Within r²SCAN, BaCrS$_2$ (space group P4/nmm) is found to have a volume of 24 Å³ per atom.
Within r2SCAN+rVV10, CrSeI (space group P6$_3$mc) is found to have a volume of 26 Å³ per atom.